Calculated properties

| crystal | space group | system | method | remark | result |
|---|---|---|---|---|---|
| Ac$_{2}$AgIrO$_{8}$ | P-1 | - | HSE | - | largest sphere-integrated Ir moment magnitude 0.59 Bohr magnetons; largest sphere-integrated O moment magnitude 0.21 Bohr magnetons |
| PdCuIn2Sn4 | P2/m | - | WC | - | electronic DOS in a window of about ±0.4 eV centered on the Fermi energy 0.453 states/eV per atom |
| tetragonal HfH$_{2}$(101) on top of hexagonal AlN(11-20) | - | - | r2SCAN+rVV10 with HSE06 band edges | this method failed a lab check: a barrier's change between two metals on one substrate | n-type Schottky barrier height 2.55 eV; p-type Schottky barrier height 3.09 eV |
| LaYMgAl | P4mm | on the lattice of LaYAgAl | HSE | - | electronic DOS in a window of about ±0.2 eV centered on the Fermi energy 0.520 states/eV per atom |
| CsYMo$_{2}$O$_{8}$ | P2/c | holes | r2SCAN with spin–orbit coupling | - | peak relaxation-time-normalized power factor at room temperature 16 ×10¹⁰ W/(m K² s); peak relaxation-time-normalized power factor at 600 K 25 ×10¹⁰ W/(m K² s); peak relaxation-time-normalized power factor at 900 K 27 ×10¹⁰ W/(m K² s) |
| CsNaCoCl$_{4}$ | P2$_{1}$/m | - | r2SCAN+U+rVV10 | - | E(VB) − E(VB−1) in the spin channel of the valence-band maximum 0.00 eV |
| Ca$_{3}$Ni$_{4}$Al$_{4}$ | I-43m | - | r²SCAN | - | magnitude of C$_{Q}$(Ni) 0.435 MHz; highest Ni NQR frequency 0.218 MHz; principal component of the electric field gradient at the aluminum site -3.32 ×10²¹ V/m²; η of the EFG at Al 0.00; magnitude of C$_{Q}$(Al) 11.8 MHz; highest Al NQR frequency 3.53 MHz |
| ordered GaSn$_{0.5}$Ge$_{0.5}$S$_{3}$ | Fdd2 | on the r2SCAN+rVV10 structure | DD-r2SCANH with spin-orbit coupling | - | calculated direct band gap 2.53 eV |
| Li6S2Se | I4/mmm | (101) surface, 11.9 Å film | LDA | - | surface electron affinity (EA) 1.96 eV |
| Y4CoRu | C2/c | - | r²SCAN | - | volumetric mass density 5.78 g/cm3 |
| ScIrGe | Pnma | electrons | r2SCAN with spin–orbit coupling | The undoped crystal's own electrons and holes change the coefficient by 10 μV/K or more up to 10²¹ per cm³ at 300 K, up to 10²¹ at 600 K and up to 10²¹ at 900 K, and the second set's often at heavier doping and lower temperature too. Those values hang on the overlap, and on giving electrons and holes the same relaxation time. HSE06 gives these bands no gap | thermoelectric power at 600 K and a carrier density of 1e+18 cm⁻³ -4 μV/K; thermoelectric power at 600 K and a carrier density of 1e+19 cm⁻³ -4 μV/K; thermoelectric power at 600 K and a carrier density of 1e+20 cm⁻³ -5 μV/K; thermoelectric power at 600 K and a carrier density of 1e+21 cm⁻³ -18 μV/K |
| Ba$_{2}$SrO$_{3}$ | Immm | - | GW (G₀W₀@r2SCAN) | - | calculated direct band gap 4.14 eV; quasi-particle pole strength at the valence band top 0.76; Z factor at the conduction band edge 0.84; calculated band gap with SOC 4.12 eV; calculated minimum direct band gap with spin-orbit coupling 4.12 eV |
| CrB-type HfAl | - | (1 1 0) slab, 6.2 Å film | r²SCAN | - | vacuum work function 3.41 eV |
| BaSrMgSbP | Cmc2$_{1}$ | at 300 K | r2SCAN+rVV10 | - | lattice component of thermal conductivity (κ$_{l}$) 2.8 W/(m·K); lattice contribution to thermal conductivity in the isotopically pure limit 2.9 W/(m·K); lattice thermal conductivity of a polycrystal with 100 nm grains 1.9 W/(m·K); lattice thermal diffusivity (D$_{lat}$) 2.3 mm²/s; volumetric heat capacity at constant volume 1.23 MJ/(m³ K); heat-capacity-weighted anharmonic phonon linewidth as a percentage of frequency 1.3 |
| RbLiMnI4 | I-4 | - | r2SCAN+U+rVV10 | - | calculated energy band gap 3.45 eV |
| ordered ZnGe$_{0.5}$Si$_{0.5}$Sb$_{2}$ | I-4 | - | LDA | - | V/N 26.9 Å³ per atom |